{"compound": "Ca2MgP2", "space_group": "Cmc21", "method": "r2SCAN", "volume of the unit cell (20 atoms) [Å³]": 471.2}
{"compound": "Mo2RuTe4", "space_group": "P-1", "method": "r2SCAN", "volume of the unit cell (14 atoms) [Å³]": 362.6}
{"compound": "OsIr3", "space_group": "Cmmm", "method": "HSEsol+SOC", "volume of the unit cell (Z = 2) [Å³]": 109.9}
{"compound": "K2Cd3Te4", "space_group": "Ibam", "method": "r2SCAN", "volume of the unit cell [Å³]": 1299, "number of atoms in the cell": 36, "volume per atom [Å³]": 36.08}
{"compound": "srebrodolskite (Ca2Fe2O5)", "method": "HSE06", "volume of the unit cell (Z = 4) [Å³]": 446.4}
{"compound": "ScLaAl2Si2", "space_group": "P-3m1", "method": "WC", "volume of the unit cell (Z = 1) [Å³]": 119.1}
{"compound": "Ne", "space_group": "Im-3m", "method": "r²SCAN+D3(BJ)", "remark": "doubtful: two programs disagree under rVV10", "volume of the unit cell (2 atoms) [Å³]": 35.33}
{"compound": "Zr2SSeTe2", "space_group": "P3m1", "method": "rVV10", "volume of the unit cell [Å³]": 168.5, "number of formula units Z": 1}